## ZrSnO4 [Cmmm]
DFT-r2SCAN results
NN Sn–O separation: 2.06 Å
NN Zr–O separation: 2.09 Å

## Y3NiPd2 [P21/m]
DFT-r2SCAN results
NN Ni–Pd separation: 2.76 Å
shortest Pd–Pd distance: 2.85 Å
NN Y–Pd separation: 2.89 Å

## La8Co3Ni2 [C2/m]
DFT-r2SCAN results
NN La–Co separation: 2.64 Å
NN La–Ni separation: 2.73 Å

## GaPO3S [P1]
DFT-r2SCAN results
NN P–O separation: 1.53 Å
NN Ga–O separation: 1.84 Å
NN P–S separation: 2.05 Å

## Ba2SmUS6 [P21/c]
r2SCAN+rVV10 results
NN U–S separation: 2.60 Å
NN Sm–S separation: 2.74 Å
NN Ba–S separation: 3.14 Å

## YbNi4Tl [F-43m]
DFT-r2SCAN results
shortest Ni–Ni distance: 2.46 Å
NN Ni–Tl separation: 2.90 Å
NN Yb–Ni separation: 2.90 Å

## rhombohedral gadolinium chromium borate
r2SCAN+U results
NN B–O separation: 1.37 Å
NN Cr–O separation: 1.96 Å
NN Gd–O separation: 2.36 Å

## MnAl5 [I4/mcm]
DFT-r2SCAN results
NN Mn–Al separation: 2.46 Å

## ErAc2ScO6 [P21/c]
DFT-r2SCAN results
NN Sc–O separation: 2.11 Å
NN Er–O separation: 2.22 Å
NN Ac–O separation: 2.49 Å

## HfTiAu4 [P4/mmm]
DFT-r2SCAN results
shortest Au–Au distance: 2.80 Å
NN Ti–Au separation: 2.85 Å
NN Hf–Au separation: 2.88 Å

## LaIrAsO [P4/nmm]
DFT-r2SCAN results
NN La–O separation: 2.38 Å
NN Ir–As separation: 2.46 Å

## CaY4In5 [P4/mmm]
DFT-r2SCAN results
NN Y–In separation: 3.24 Å
NN Ca–In separation: 3.31 Å

## BaPdSn [P21/c]
DFT-r2SCAN results
NN Pd–Sn separation: 2.65 Å
NN Ba–Pd separation: 3.07 Å

## Mn3Ir [P21/m]
DFT-r2SCAN results
shortest Mn–Mn distance: 2.59 Å
NN Mn–Ir separation: 2.64 Å

## NbMoSe5 [P21/m]
r2SCAN+rVV10 results
shortest Se–Se distance: 2.34 Å
NN Mo–Se separation: 2.48 Å
NN Nb–Se separation: 2.63 Å

## LaTa4O12 [Im-3m]
DFT-r2SCAN results
NN Ta–O separation: 1.97 Å
NN La–O separation: 2.68 Å